NaVTeO6 (P3, No. 143) | r2SCAN | unit cell volume (9 atoms) 113.9 Å³